Ta2Ir2InSb (space group #122); r2SCAN; electron DOS effective mass 0.49 m_0; effective density of states for electrons at room temperature 8.6e+18 cm^-3; ΔE to next CB 0.00 eV; hole effective mass 0.51 m_0; density of states effective mass of holes 0.87 m_0; 300 K effective density of valence-band states NV 2e+19 cm^-3